{"formula": "NbV2Mo", "sg": "#216", "xc": "BLYP", "conventional cell volume [Å³]": 252.8, "number of formula units Z": 4}
{"formula": "TiOBr (titanium oxybromide)", "sg": "#59", "xc": "r²SCANh", "cell volume V (6 atoms) [Å³]": 116.5}
{"formula": "Rh2NiCu2Al5", "sg": "#12", "xc": "GGA-PBEsol", "volume of the unit cell [Å³]": 274.3, "number of formula units Z": 2}
{"formula": "CuAuBe2", "sg": "#225", "xc": "r²SCAN", "conventional cell volume [Å³]": 178.9, "number of formula units Z": 4}
{"formula": "Na2BrCl", "sg": "#65", "xc": "AM05", "volume of the unit cell [Å³]": 560.9, "number of formula units Z": 4, "volume per atom [Å³]": 35.06}
{"formula": "SnSiO4", "sg": "F-43m", "xc": "GGA-PBE", "unit-cell volume [Å³]": 548.8, "number of formula units Z": 4, "volume per atom [Å³]": 22.87}
{"formula": "Ag2SiTe3", "sg": "#36", "xc": "PET-OMat-S (machine-learned potential)", "cell volume V [Å³]": 751.0, "number of formula units Z": 4, "volume per atom [Å³]": 31.29}
{"formula": "Sn2SiC", "sg": "#160", "xc": "GGA-PBEsol", "unit cell volume (hexagonal axes) [Å³]": 462.1, "number of atoms in the cell": 24}
{"formula": "ZrTiZn2Cu2In2", "sg": "#115", "xc": "r²SCAN", "cell volume [Å³]": 131.0, "number of formula units Z": 1}
{"formula": "perovskite Ti3AlC", "xc": "LDA", "unit cell volume (Z = 1) [Å³]": 69.23}
{"formula": "K2O (potassium oxide)", "sg": "#166", "xc": "HSE", "unit cell volume (hexagonal axes, 18 atoms) [Å³]": 473.0, "volume per atom [Å³]": 26.28}
{"formula": "YLa2Ga3", "sg": "P4/mmm", "xc": "GGA-PBEsol", "volume of the conventional unit cell (Z = 1) [Å³]": 146.0}
{"formula": "NiAs-type chromium(II) selenide", "xc": "GGA-PBEsol", "remark": "not the ground state", "volume of the unit cell (Z = 2) [Å³]": 68.00}
{"formula": "LiReO4 (lithium perrhenate)", "sg": "#1", "xc": "r²SCAN", "volume of the unit cell (Z = 2) [Å³]": 200.8}
{"formula": "InVMoO7", "sg": "#146", "xc": "r²SCAN", "unit cell volume (hexagonal axes, 30 atoms) [Å³]": 569.1}
{"formula": "Fe2Co3Ni3", "sg": "R-3m", "xc": "SevenNet-0 (machine-learned potential)", "conventional cell volume (hexagonal axes, Z = 3) [Å³]": 261.0, "volume per atom [Å³]": 10.88}
{"formula": "FePd3", "sg": "P4/mmm", "xc": "OFR2", "volume of the conventional unit cell (Z = 1) [Å³]": 56.25, "volume per atom [Å³]": 14.06}
{"formula": "InBP2", "sg": "#160", "xc": "GGA-PBE", "unit cell volume (hexagonal axes, Z = 3) [Å³]": 222.3, "volume per atom [Å³]": 18.52}
{"formula": "Mg2Mn5STe6", "sg": "#160", "xc": "GGA-PBEsol", "remark": "not the ground state", "cell volume V (hexagonal axes) [Å³]": 1246, "number of atoms in the cell": 42}
{"formula": "Ag2CdSiTe4", "sg": "#121", "xc": "HSE", "cell volume [Å³]": 507.3, "number of formula units Z": 2, "volume per atom [Å³]": 31.71}
{"formula": "Mg5TeSe4", "sg": "#71", "xc": "r²SCAN", "volume of the conventional unit cell (20 atoms) [Å³]": 433.3}
{"formula": "Ti5NbC4", "sg": "#12", "xc": "r²SCAN", "unit cell volume (Z = 2) [Å³]": 246.2}
{"formula": "CoAlVO5", "sg": "C2/c", "xc": "r²SCAN+U", "volume of the conventional unit cell (Z = 4) [Å³]": 358.4}
{"formula": "MgZnO2", "sg": "Pmmn", "xc": "r²SCAN", "conventional cell volume [Å³]": 76.10, "number of atoms in the cell": 8}
{"formula": "CrRh3", "sg": "Pm-3m", "xc": "LDA", "unit cell volume [Å³]": 51.15, "number of formula units Z": 1, "volume per atom [Å³]": 12.79}
{"formula": "LaYMg", "sg": "#63", "xc": "r²SCAN", "conventional cell volume (12 atoms) [Å³]": 378.0}
{"formula": "MoReTe4", "sg": "#187", "xc": "rev-vdW-DF2", "unit cell volume [Å³]": 153.3, "number of formula units Z": 1}
{"formula": "CsRbKSb", "sg": "F-43m", "xc": "HSE", "unit cell volume (Z = 4) [Å³]": 689.6}
{"formula": "Zr3ScS4", "sg": "#221", "xc": "GGA-PBEsol", "unit cell volume [Å³]": 137.1, "number of formula units Z": 1, "volume per atom [Å³]": 17.14}
{"formula": "CaLa2Zn3", "sg": "#123", "xc": "GGA-PBEsol", "cell volume [Å³]": 148.5, "number of formula units Z": 1}
{"formula": "BaGe(BO3)2", "sg": "R-3", "xc": "GGA-PBE", "unit cell volume (hexagonal axes) [Å³]": 363.0, "number of formula units Z": 3}
{"formula": "SrAuSi", "sg": "I-4m2", "xc": "PET-MAD-S 1.6 (machine-learned potential)", "unit-cell volume (12 atoms) [Å³]": 294.9}